Computed values

According to r2SCAN, Pt2Y2La (P4/mbm) has a mean atomic volume of 24.7 A^3/atom. At the r2SCAN level, Ti8Hf3GdO23Cl (P1) shows a mean atomic volume of 12.1 A^3/atom. According to r2SCAN, Al8Pt3Cu (Pm-3m) has a mean atomic volume of 16.8 A^3/atom. At the HSE06+D3(BJ) level, Sn2HfS6 (R-3) (at 2 GPa) shows a mean atomic volume of 20.9 A^3/atom. According to r2SCAN, Pt2Co (Cmcm) has a mean atomic volume of 14.2 A^3/atom. According to r2SCAN, Zn11PdMg (C2/m) has a mean atomic volume of 15.0 A^3/atom. At the PBEsol level, AuLaZn2Te4 (P2/m) shows a mean atomic volume of 26.2 A^3/atom. According to r2SCAN+U, V2S3O12 (P2_1/c) has a mean atomic volume of 12.3 A^3/atom.